{"compound": "tetragonal La3Co2Si2N3", "space_group": "I4/mmm", "method": "PBEsol+DMFT", "electronic specific heat coefficient [mJ/(mol K²)]": 7.44}
{"compound": "triclinic Pt2NiPdTe8", "space_group": "P-1", "method": "PBEsol+DMFT", "electronic specific heat coefficient [mJ/(mol K²)]": 13.75}
{"compound": "cubic ScCo3Al4", "space_group": "Im-3m", "method": "PBEsol+DMFT", "electronic specific heat coefficient [mJ/(mol K²)]": 27.208}
{"compound": "tetragonal Ti4CoPd", "space_group": "P4/mmm", "method": "PBEsol+DMFT", "electronic specific heat coefficient [mJ/(mol K²)]": 19.056}
{"compound": "orthorhombic Co4PtNi", "space_group": "Pmm2", "method": "PBEsol+DMFT", "electronic specific heat coefficient [mJ/(mol K²)]": 92.22}
{"compound": "orthorhombic IrPt2Ni", "space_group": "Pmmm", "method": "PBEsol+DMFT", "electronic specific heat coefficient [mJ/(mol K²)]": 18.452}
{"compound": "Fe2Ga3", "space_group": "P-3m1", "method": "PBEsol+DMFT", "electronic specific heat coefficient [mJ/(mol K²)]": 72.80}
{"compound": "cubic CrMn2Ni", "space_group": "Fm-3m", "method": "PBEsol+DMFT", "electronic specific heat coefficient [mJ/(mol K²)]": 60.44}